First-principles data

1. CaIrIn4 (Pmma), holes: r²SCAN with spin–orbit coupling (remark: The undoped crystal's own electrons and holes change the coefficient by 10 μV/K or more up to 10²¹ per cm³ at 300 K, up to 10²¹ at 600 K and up to 10²¹ at 900 K, and the second set's often at heavier doping and lower temperature too. Those values, of which some even have their sign reversed, hang on the overlap, and on giving electrons and holes the same relaxation time. HSE06 gives these bands no gap) S (300 K, doping 1e+18 cm⁻³) 0 μV/K, S (300 K, doping 1e+19 cm⁻³) 0 μV/K, S (300 K, doping 1e+20 cm⁻³) 0 μV/K, S (300 K, doping 1e+21 cm⁻³) -1 μV/K
2. orthorhombic Mg3 Mo1 N4 (Pmn2₁), electron carriers: r²SCAN with spin–orbit coupling S (300 K, doping 1e+18 cm⁻³) -745 μV/K, S (300 K, doping 1e+19 cm⁻³) -546 μV/K, S (300 K, doping 1e+20 cm⁻³) -350 μV/K, S (300 K, doping 1e+21 cm⁻³) -160 μV/K